Calculated properties

Within r2SCAN meta-GGA, K2ReN3 in Cmcm is found to have a me* (DOS) of 1.5 m0, a conduction band effective density of states Nc at 300 K of 4.8e+19 per cm³, an energy separation to the next conduction band of 2.07 eV, an effective mass of holes of 9.5 m0, a mh* (DOS) of 13 m0 and a NV (300 K) of 1.2e+21 per cm³.
Within r2SCAN meta-GGA, hafnium(IV) fluoride in P21/c is found to have a me* (DOS) of 2.8 m0, a conduction band effective density of states Nc at 300 K of 1.2e+20 per cm³, an energy separation to the next conduction band of 0.06 eV, an effective mass of holes of 12 m0, a mh* (DOS) of 27 m0 and a NV (300 K) of 3.5e+21 per cm³.